Calculated properties

We ran r²SCAN+SOC on Mg2ScCu in F-43m and found that its volume of the conventional unit cell is 296.5 Å³ and its number of atoms in the cell is 16. When Ti3N4 in Pnma is calculated with DFT (r2SCAN), the volume of the conventional unit cell is 279.1 Å³ and the number of formula units Z is 4.